Calculated properties

cubic Bi1 Ca2 O6 Ru1 in Fm-3m, No. 225 | MVS | net moment: 0.30 μB per atom
monoclinic Te4 Ti3 in C2/m, No. 12 | r2SCAN+rVV10 | states at the Fermi level per eV per atom of its element (Ti 3d): 1.07 | states at the Fermi level per eV per atom of its element (Te 5s): 0.004 | states at the Fermi level per eV per atom of its element (Te 5p): 0.095
TlAuCl4 in C2/c | r2SCAN+rVV10 | rms displacement at 298 K (Tl, a): 0.213 Å | rms displacement at 298 K (Tl, b): 0.178 Å | rms displacement at 298 K (Tl, c): 0.183 Å | rms displacement at 298 K (Au, a): 0.174 Å | rms displacement at 298 K (Au, b): 0.133 Å | rms displacement at 298 K (Au, c): 0.128 Å
rhombohedral Ca2 Ga2 Mg2 Sr1 in R-3m, No. 166 | r2SCAN meta-GGA | wavelength (dip in reflectance): 420 nm | reflectance (dip in reflectance): 48 %
tetragonal Ag1 Cu2 Ta1 Te4 in P-42m, No. 111 | r2SCAN meta-GGA | electronic permittivity by r2SCAN: 8.10
cubic Ba1 N4 Np2 in Fd-3m, No. 227 | r2SCAN meta-GGA | field gradient's asymmetry (N): 0.00
h-magnesium monoxide in P6₃/mmc, No. 194, +1.5% biaxial strain in the (11-20) plane | mBJ | computed smallest direct gap: 5.630 eV [experiment: unstrained MgO (rocksalt, Fm-3m): band gap = 7.67 eV (direct)]
orthorhombic Cl3 F1 Mn1 Tl2 in Immm, No. 71 | r2SCAN+U+rVV10 | energy above hull: 12 meV/atom | density: 5.72 g/cm³ | formation energy with spin-orbit coupling: -1.592 eV/atom
MoAlGe in P3212 | PBEsol+DMFT | largest lasting moment of a d shell in the paramagnet: 0.157 μB | largest instantaneous moment of a d shell: 1.751 μB | mass enhancement of the quasiparticles: 1.125
Sr2MgAl3Ge4 in P-4m2 | r2SCAN meta-GGA | reflectance (450 nm): 55 % | reflectance (550 nm): 46 % | reflectance (633 nm): 43 % | reflectance (650 nm): 43 %
hexagonal tantalum(III) nitride in P-6m2, No. 187, H diffusing interstitially, WC-type | r2SCAN meta-GGA | migration barrier (along [0 0 1]): 1.81 eV | upper bound on the migration barrier (in all three dimensions): 2.59 eV
NaCu2AsTe4 in I-42m | HSE03 (remark: doubtful) | mean electron mass: 0.56 electron masses
monoclinic Cl5 La2 in P2₁/m, No. 11 | r2SCAN+rVV10 | rms displacement along one axis at 298 K (La): 0.101 Å | rms displacement along one axis at 298 K (Cl): 0.119 Å
tetragonal Cr1 Mn2 V3 in P4/mmm, No. 123 | r2SCAN meta-GGA | site moments (Cr): 1.78 μB | site moments (Mn): 2.35 μB
hexagonal Bi2Ge2Te5 in P-3m1, neutral Te vacancy | r2SCAN+rVV10 | change of the net moment by a vacancy: 0.00 μB
sinoite (disilicon dinitride oxide), P substitutional on Si | PBE0 (remark: some electrons of P_Si(-3) may be the host's own) | transition level above valence band (-1/-3): 6.41 eV
rhombohedral Ce1 Cr2 O6 V1 in R3, No. 146 | r2SCAN+U | nearest neighbours (Cr–O): 1.97 Å | nearest neighbours (V–O): 2.06 Å | nearest neighbours (Ce–O): 2.27 Å
orthorhombic La1 P1 S1 in Pnma, No. 62 | HSE06 with spin–orbit coupling | undoped Seebeck coefficient with scattering by density of states (600 K): -619 μV/K | undoped Seebeck coefficient with scattering by density of states (900 K): -419 μV/K
Ba2In in Pnma | DFT-LDA | density of states within about 0.4 eV of the Fermi level: 1.133 states/eV per atom
orthorhombic Co3 La4 O9 in Pnma, No. 62 | r2SCAN+U | hole mass (along a): 1.4 m_e | hole mass (along c): 5.3 m_e
orthorhombic Bi2 Co2 Sc1 Ta1 in Pmn2₁, No. 31 | r2SCAN meta-GGA | quadrupole coupling size (Ta): 241 MHz | highest NQR line (Ta): 50.5 MHz
tetragonal Cu4 In8 La1 in I4/mmm, No. 139 | r2SCAN meta-GGA | permittivity at 633 nm (ε1): -20 | permittivity at 633 nm (ε2): 28
orthorhombic Ca2 La3 Mg3 in Immm, No. 71 | r2SCAN meta-GGA | states at the Fermi level: 0.98 per eV per atom
hexagonal In3 Ir2 Ti3 in P-62m, No. 189 | r2SCAN meta-GGA | states at the Fermi level: 0.28 per eV per atom